DFT results

We ran r2SCAN+rVV10 on orthorhombic Cu$_2$LaSb$_2$ (Cmcm) and found that its volume of the conventional unit cell (Z = 4) is 441.8 Å³.
When trigonal Sn$_3$VSe$_8$ (P-3m1) is calculated with rev-vdW-DF2, the volume of the conventional unit cell is 296.1 Å³ and the number of formula units Z is 1.
When Ge2SSeTe2 (Pm, monoclinic) is calculated with rVV10, the volume of the conventional unit cell is 178.0 Å³ and the number of atoms in the cell is 6.
We ran r2SCAN on CaZn2F6 (P-31m) and found that its volume of the conventional unit cell is 116.5 Å³ and its number of atoms in the cell is 9.
When monoclinic Al$_2$In$_4$N$_3$P$_3$ (Cm) is calculated with PBE, the volume of the conventional unit cell (Z = 2) is 451.6 Å³.
When tetragonal Pt$_6$IrMn (I4/mmm) is calculated with r2SCAN, the volume of the conventional unit cell (16 atoms) is 240.0 Å³.
We ran r2SCAN on tetragonal SnHfSr$_2$S$_6$ (P4mm) and found that its volume of the conventional unit cell (Z = 1) is 267.7 Å³.
We ran r2SCAN on Ni2NdSi2 (I4/mmm) and found that its volume of the conventional unit cell is 156.1 Å³, its number of atoms in the cell is 10 and its volume per atom is 15.61 Å³.
We ran PBE on monoclinic Zn$_2$Cd$_3$Mg$_3$S$_8$ (C2/m) and found that its volume of the conventional unit cell (32 atoms) is 597.7 Å³ and its volume per atom is 18.68 Å³.
We ran MACE-MPA-0 (machine-learned potential) on KYSn2O6 (P4/mmm) and found that its volume of the conventional unit cell (10 atoms) is 134.6 Å³.
We ran PBE+U on tetragonal LaSbV$_2$O$_8$ (I-4m2) and found that its volume of the conventional unit cell (24 atoms) is 356.6 Å³.
When cubic CdBa (Pm-3m) is calculated with r2SCAN, the volume of the conventional unit cell is 76.26 Å³ and the number of atoms in the cell is 2.